Simulation summary

We ran r2SCAN+rVV10 on RbKLi2Se2 (space group P4mm) and found that its in-plane (ab) hole effective mass is 0.94 m₀ and its c-axis hole mass m_h,c is 12 m₀.
We ran DFT-r2SCAN on monoclinic Bi2Na3SbS6 (space group C2/m) and found that its hole effective mass along b is 0.74 m₀, its hole effective mass m_h* at 26° to the [101] axis is 1.3 m₀ and its hole effective mass m_h* at 15° to the [10−1] axis is 2.5 m₀.